Computed values

crystal; symmetry; method; unit cell volume (40 atoms) [Å³]
Ba2LaO6Sb; Fm-3m; r2SCAN-L; 651.1